Calculated properties

[r²SCAN] VFe in P21/m (remark: not the ground state; doubtful): average distance from the Fe site to its 12 nearest neighbors = 2.643 Å
[PBE0] rutile GeO₂, Sb_Ge–Vac_Ge center (remark: v_Ge can rearrange into a lower defect): association energy (Sb_Ge⁺ + Vac_Ge³⁻ ⇌ (Sb_Ge-Vac_Ge)²⁻, positive = bound) = 1.73 eV
[r²SCAN] V5Fe5Si6 in Amm2: formation energy from the elements = -0.4 eV atom⁻¹
[rMS-RPBEl] Rb₂CaBr₄ in No. 139: m_h* (harmonic average over directions) = 2.718 m0
[r²SCAN] Hf₃Zr₂Si₄ (201) in No. 92: surface energy = 2.1 J m-2
[HSE06] Ba2Cu3O5 in Cmmm: electronic contribution to the dielectric constant = 4.77, optical refractive index = 2.18, Δn = 0.522, reflectance R (hν < E_g) = 0.138, electronic contribution to the polarizability = 19.9 Å³ per formula unit
[r²SCAN with spin–orbit coupling] SrZnPF in No. 129 (remark: The undoped crystal's own electrons and holes change the coefficient by 10 μV/K or more up to 10¹⁸ per cm³ at 900 K, and the second set's often at heavier doping and lower temperature too. Those values hang on the gap, and on giving electrons and holes the same relaxation time. r2SCAN usually makes a gap too narrow. HSE06 gives these bands a gap of 1.69 eV): ratio of a-axis electrical conductivity to relaxation time at 600 K without doping = 0.00018 ×10¹⁸ per Ω m s, ratio of a-axis electrical conductivity to relaxation time at 900 K without doping = 0.014 ×10¹⁸ per Ω m s, ratio of c-axis electrical conductivity to relaxation time at 600 K without doping = 8.1e-06 ×10¹⁸ per Ω m s, ratio of c-axis electrical conductivity to relaxation time at 900 K without doping = 0.00047 ×10¹⁸ per Ω m s
[r²SCAN] Nb₂RhIr in No. 123: spectral reflectance R(λ) at 450 nm = 64 %, spectral reflectance R(λ) at 550 nm = 60 %, spectral reflectance R(λ) at 633 nm = 56 %, spectral reflectance R(λ) at 650 nm = 56 %